Computed values

phosphorus trifluoride (PF3) (space group Pna21) / BSE on r2SCAN / linear dichroism in P K-edge XAS: 1.00 Mb / E_CBM − E_peak for the first P K-edge XANES peak (BSE): 6.7 eV